Computed values

- CdHgRu4P2 (C2/m), (2,2) superlattice: PET-OMat-S (machine-learned potential) average volume per atom 15.7 A^3/atom